Computed values

Q: What does r2SCAN + SOC give for the strontium cadmium antimonide SrCd2Sb2 (space group P-3m1) (remark: The undoped crystal's own electrons and holes change the coefficient by 10 μV/K or more up to 10¹⁸ per cm³ at 300 K, up to 10¹⁹ at 600 K and up to 10¹⁹ at 900 K, and the second set's often at heavier doping and lower temperature too. Those values, of which some even have their sign reversed, hang on the gap, and on giving electrons and holes the same relaxation time. r2SCAN usually makes a gap too narrow. HSE06 gives these bands a gap of 0.40 eV)?
A: The a-axis Seebeck coefficient αa (undoped, T = 300 K) is -194 μV K⁻¹, the a-axis Seebeck coefficient αa (undoped, T = 600 K) is -178 μV K⁻¹, the a-axis Seebeck coefficient αa (undoped, T = 900 K) is -146 μV K⁻¹, the intrinsic c-axis thermopower at room temperature is 336 μV K⁻¹, the intrinsic c-axis thermopower at 600 K is 351 μV K⁻¹ and the intrinsic c-axis thermopower at 900 K is 312 μV K⁻¹.

Q: What does r2SCAN + SOC give for AgAsO3 (space group C2/m) (remark: The undoped crystal's own electrons and holes change the coefficient by 10 μV/K or more up to 10¹⁹ per cm³ at 900 K, and the second set's often at heavier doping and lower temperature too. Those values, of which some even have their sign reversed, hang on the gap, and on giving electrons and holes the same relaxation time. r2SCAN usually makes a gap too narrow. HSE06 gives these bands a gap of 1.97 eV)?
A: The S (undoped, highest-σ direction, 600 K) is -140 μV K⁻¹, the S (undoped, highest-σ direction, 900 K) is -138 μV K⁻¹, the Seebeck coefficient S of the undoped material at 600 K along the axis of second-highest conductivity is -586 μV K⁻¹, the Seebeck coefficient S of the undoped material at 900 K along the axis of second-highest conductivity is -404 μV K⁻¹, the intrinsic Seebeck coefficient along the least conductive principal axis at 600 K is -717 μV K⁻¹ and the intrinsic Seebeck coefficient along the least conductive principal axis at 900 K is -493 μV K⁻¹.

Q: What does r2SCAN + SOC give for Ba3Ga2O6 (space group I4/mmm)?
A: The S (undoped, 900 K) is -499 μV K⁻¹.

Task: estimate the HSE06 + SOC result for Ge2Sb2Se5 (space group P-3m1).
Answer: a-axis Seebeck coefficient αa (undoped, T = 300 K) 38 μV K⁻¹, a-axis Seebeck coefficient αa (undoped, T = 600 K) 9 μV K⁻¹, a-axis Seebeck coefficient αa (undoped, T = 900 K) -17 μV K⁻¹, intrinsic c-axis thermopower at room temperature -66 μV K⁻¹, intrinsic c-axis thermopower at 600 K -71 μV K⁻¹ and intrinsic c-axis thermopower at 900 K -55 μV K⁻¹

Task: estimate the r2SCAN + SOC result for the lanthanum indium selenide LaInSe2 (space group Amm2) (remark: The undoped crystal's own electrons and holes change the coefficient by 10 μV/K or more up to 10¹⁸ per cm³ at 300 K, up to 10¹⁹ at 600 K and up to 10²⁰ at 900 K, and the second set's often at heavier doping and lower temperature too. Those values hang on the gap, and on giving electrons and holes the same relaxation time. r2SCAN usually makes a gap too narrow. HSE06 gives these bands a gap of 0.32 eV).
Answer: S (undoped, 300 K) 61 μV K⁻¹, S (undoped, 600 K) 56 μV K⁻¹ and S (undoped, 900 K) 59 μV K⁻¹

Task: estimate the r2SCAN + SOC result for In2GeTe4 (space group I-4) (remark: The undoped crystal's own electrons and holes change the coefficient by 10 μV/K or more up to 10¹⁸ per cm³ at 600 K and up to 10¹⁹ at 900 K, and the second set's often at heavier doping and lower temperature too. Those values, of which some even have their sign reversed, hang on the gap, and on giving electrons and holes the same relaxation time. r2SCAN usually makes a gap too narrow. HSE06 gives these bands a gap of 0.99 eV).
Answer: S (undoped, 600 K) -143 μV K⁻¹ and S (undoped, 900 K) -85 μV K⁻¹

Task: estimate the r2SCAN + SOC result for Sb4Te3Se3 (space group Cm) (remark: The undoped crystal's own electrons and holes change the coefficient by 10 μV/K or more up to 10¹⁸ per cm³ at 300 K, up to 10¹⁹ at 600 K and up to 10²⁰ at 900 K, and the second set's often at heavier doping and lower temperature too. Those values hang on the gap, and on giving electrons and holes the same relaxation time. r2SCAN usually makes a gap too narrow. HSE06 gives these bands a gap of 0.06 eV).
Answer: S (undoped, 300 K) -4 μV K⁻¹, S (undoped, 600 K) 29 μV K⁻¹ and S (undoped, 900 K) 37 μV K⁻¹

Task: estimate the HSE06 + SOC result for the barium strontium gallium arsenide Ba2SrGa2As4 (space group C2/m).
Answer: intrinsic Seebeck coefficient along the least conductive principal axis at room temperature 186 μV K⁻¹, intrinsic Seebeck coefficient along the least conductive principal axis at 600 K 91 μV K⁻¹ and intrinsic Seebeck coefficient along the least conductive principal axis at 900 K 60 μV K⁻¹

Q: What does r2SCAN + SOC give for BaCuScSe3 (space group Cmcm) (remark: The undoped crystal's own electrons and holes change the coefficient by 10 μV/K or more up to 10¹⁸ per cm³ at 900 K, and the second set's often at heavier doping and lower temperature too. Those values hang on the gap, and on giving electrons and holes the same relaxation time. r2SCAN usually makes a gap too narrow. HSE06 gives these bands a gap of 1.37 eV)?
A: The S (undoped, 600 K) is -9 μV K⁻¹ and the S (undoped, 900 K) is -41 μV K⁻¹.

Q: What does r2SCAN + SOC give for the silver indium tin sulfide AgInSnS4 (space group Imma) (remark: The undoped crystal's own electrons and holes change the coefficient by 10 μV/K or more up to 10¹⁹ per cm³ at 900 K, and the second set's often at heavier doping and lower temperature too. Those values hang on the gap, and on giving electrons and holes the same relaxation time. r2SCAN usually makes a gap too narrow. HSE06 gives these bands a gap of 1.45 eV)?
A: The S (undoped, 600 K) is -520 μV K⁻¹ and the S (undoped, 900 K) is -358 μV K⁻¹.

Task: estimate the HSE06 + SOC result for LiSi (space group I41/a).
Answer: S (undoped, 300 K) -79 μV K⁻¹, S (undoped, 600 K) -57 μV K⁻¹ and S (undoped, 900 K) -37 μV K⁻¹

Task: estimate the r2SCAN + SOC result for Sr2GaGeN (space group P21/m) (remark: The undoped crystal's own electrons and holes change the coefficient by 10 μV/K or more up to 10¹⁸ per cm³ at 300 K, up to 10¹⁹ at 600 K and up to 10²⁰ at 900 K, and the second set's often at heavier doping and lower temperature too. Those values hang on the gap, and on giving electrons and holes the same relaxation time. r2SCAN usually makes a gap too narrow. HSE06 gives these bands a gap of 0.50 eV).
Answer: S (undoped, highest-σ direction, 300 K) 320 μV K⁻¹, S (undoped, highest-σ direction, 600 K) 210 μV K⁻¹, S (undoped, highest-σ direction, 900 K) 172 μV K⁻¹, Seebeck coefficient S of the undoped material at room temperature along the axis of second-highest conductivity -309 μV K⁻¹, Seebeck coefficient S of the undoped material at 600 K along the axis of second-highest conductivity -216 μV K⁻¹ and Seebeck coefficient S of the undoped material at 900 K along the axis of second-highest conductivity -182 μV K⁻¹